Calculated properties

CeRhSi2 (Cmcm, orthorhombic); r2SCAN meta-GGA; Si 3p PDOS per atom integrated over occupied states 2.7; Si 3p-band center vs. EF (occupied states) -3.25 eV
V6Mo (R-3, rhombohedral), biaxially strained by +1.5% in the (0001) plane; DFT (PBEsol); lowest Γ-point phonon frequency excluding acoustic modes (imaginary reported as negative) 159.2 cm-1
TiPd5Al2 (I4/mmm, tetragonal); r2SCAN meta-GGA; theoretical VBM–CBM gap 0.00 eV
Ca2LaNbO6 (R3, rhombohedral), under an applied pressure of 16 GPa; AM05; average high-frequency dielectric constant 4.722; n_avg (long-wavelength limit, mean over directions) 2.173; birefringence (ne − no) -0.077
LiMg2OsH7 (P63/mmc, hexagonal); r2SCAN meta-GGA; electric field gradient (EFG) Vzz at lithium nuclei -0.27 ×10²¹ V/m²; (Vxx − Vyy)/Vzz at the Li site 0.00; Li quadrupolar coupling magnitude 0.265 MHz; maximum lithium nuclear quadrupole resonance (NQR) frequency 0.133 MHz; electric field gradient (EFG) Vzz at magnesium nuclei -0.39 ×10²¹ V/m²; (Vxx − Vyy)/Vzz at the Mg site 0.00
BaMgO2 (Cmcm); r2SCAN meta-GGA; Ba 5p PDOS per atom integrated over occupied states 6.0; barycentre of the filled part of the Ba 5p band referenced to the valence band edge Ev -10.71 eV; O 2p PDOS per atom integrated over occupied states 5.5; barycentre of the filled part of the O 2p band referenced to the valence band edge Ev -1.15 eV
Na3TbMo2O6 (C2/m, monoclinic); r²SCAN+U; effective electron mass at 30° to the a* axis 0.44 m_e; electron effective mass me* along the b direction 0.45 m_e; electron effective mass at 30° from the c axis 0.46 m_e
melt-quenched amorphous La29Al5.9Zr2.3Hf2O60.9; r²SCAN with HSE06's shift (remark: a learned potential made the glass); theoretical optical band gap Eg from the Tauc plot 5.17 eV; refractive index at 633 nm 2.042
RaInIO6 (P312, trigonal); r2SCAN meta-GGA; energy above hull (E_hull) 0.0 meV atom⁻¹; crystal binding energy relative to isolated atoms 3.96 eV per atom; crystallographic density Dx 6.19 g/cm^3; formation enthalpy with spin-orbit coupling -1.483 eV per atom
Mn2CoS2O4 (Cm), +1.6% uniaxial strain along [010]; HISS; theoretical VBM–CBM gap 0.00 eV
ScCu2Al3 (P6/mmm, hexagonal); DFT-LDA; lowest Γ-point phonon frequency excluding acoustic modes (imaginary reported as negative) 46.04 cm-1
SrIn2Ga (P4/nmm); r2SCAN meta-GGA; average Bader volume per Sr atom 21.0 Å^3; average Bader volume per In atom 31.4 Å^3; average Bader volume per Ga atom 26.7 Å^3
rock salt LiF, biaxially strained by +0.8% in the (110) plane; DD-r²SCANH; theoretical VBM–CBM gap 15.39 eV; vs experiment: unstrained LiF (Fm-3m): band gap = 14.2 eV
ZnSc2O4 (Fd-3m), holes; HSE06 with spin–orbit coupling; 300 K Seebeck coefficient when doped to 1e+18 carriers per cubic centimeter 700 uV/K; 300 K Seebeck coefficient when doped to 1e+19 carriers per cubic centimeter 502 uV/K; 300 K Seebeck coefficient when doped to 1e+20 carriers per cubic centimeter 306 uV/K; 300 K Seebeck coefficient when doped to 1e+21 carriers per cubic centimeter 126 uV/K
Ni2Pt (Immm, orthorhombic); r2SCAN meta-GGA; formation enthalpy -0.09 eV per atom
CuAu6Zn (P4/mmm); r2SCAN meta-GGA; volume-normalized absorption cross section of a small nanosphere in water (400–700 nm) 28 μm²/μm³; volume-normalized absorption cross section of a small nanosphere in water (700–1350 nm) 1.4 μm²/μm³
CaIr electrode on a-ZrO2; r²SCAN with HSE06 band edges (remark: a learned potential made the glass; doubtful); ΦBp 4.314 eV
V4RuRh4 (I4/mmm, tetragonal); r2SCAN meta-GGA; nearest-neighbour V–Ru distance 2.53 angstrom; nearest-neighbour V–Rh distance 2.64 angstrom
Ag6Si2O7(11-1) surface (P2/c, monoclinic); r2SCAN meta-GGA; specific surface energy 0.56 J/m2
Hf2V2Ru (I4/mmm, tetragonal); r2SCAN meta-GGA; average volume per atom 17.0 A^3/atom
NiAu6Zn (P4/mmm); r2SCAN meta-GGA; formation enthalpy -0.01 eV per atom
Hf2Mn3Ir (R-3m, rhombohedral); r2SCAN meta-GGA; formation enthalpy -0.49 eV per atom
Ti3Ni3PdAs4 (Pm, monoclinic); r2SCAN meta-GGA; PDOS(EF) of titanium 3d orbitals per eV per atom of Ti 0.34; PDOS(EF) of nickel 3d orbitals per eV per atom of Ni 0.15; PDOS(EF) of palladium 4d orbitals per eV per atom of Pd 0.068; PDOS(EF) of arsenic 4s orbitals per eV per atom of As 0.004; PDOS(EF) of arsenic 4p orbitals per eV per atom of As 0.059
Ti3AlC2(0001) (P63/mmc) on Sb2Te3(0001) (R-3m); r²SCAN+rVV10; shortest film–substrate distance 2.62 angstrom; interfacial dipole energy 0.47 eV